- orthorhombic RhAsO (Pca2$_1$, orthorhombic): PBE volume of the conventional unit cell (Z = 4) 163.4 Å³
- NaCl-type YBi: PBE volume of the conventional unit cell (8 atoms) 253.8 Å³, volume per atom 31.72 Å³
- rhombohedral Sc$_2$O$_3$ (R3m, rhombohedral): PBEsol volume of the conventional unit cell (hexagonal axes, Z = 3) 182.0 Å³
- W3Re (P2/m): PET-OMAD-S (machine-learned potential) volume of the conventional unit cell 61.71 Å³, number of formula units Z 1, volume per atom 15.43 Å³